Calculated properties

According to r2SCAN, Ag6SiF12 (R-3) has an electronic density of states at the Fermi level N(EF) of 0.40 per eV per atom.
According to r2SCAN, WV14Zr (Cmmm) has an electronic density of states at the Fermi level N(EF) of 1.15 per eV per atom.
At the r2SCAN level, Ti9NbZn2 (P4/mmm) shows an electronic density of states at the Fermi level N(EF) of 1.10 per eV per atom.
According to r2SCAN, IrLa4Si3 (Pmm2) has an electronic density of states at the Fermi level N(EF) of 0.70 per eV per atom.
At the r2SCAN level, ZnNbTa (Cmme) shows an electronic density of states at the Fermi level N(EF) of 0.77 per eV per atom.
At the r2SCAN level, Pt4Mg3Sc (Pmma) shows an electronic density of states at the Fermi level N(EF) of 0.31 per eV per atom.
At the r2SCAN level, AlNi8Sc3 (R3m) shows an electronic density of states at the Fermi level N(EF) of 0.81 per eV per atom.
At the r2SCAN level, Ni8La3Sr (R3m) shows an electronic density of states at the Fermi level N(EF) of 0.62 per eV per atom.